Formula, Symmetry, Theory, DOS(E_F) (with SOC) [per eV per atom]
ScRhAu2, P4/mmm, DFT-r2SCAN, 0.17
Rh2BiSb, P21/c, DFT-r2SCAN, 0.43
AuSrZn, "P6̄m2, No. 187", DFT-r2SCAN, 0.51
Ac₄B₄Br₅, "C2/m, No. 12", r2SCAN+rVV10, 0.04